Computed values

According to Meep, on r²SCAN+rVV10 with the gap of HSE06, Ti4Hg2BiAgO12 (Immm) has a zone efficiency of a planar lens at 633 nm of 75 %.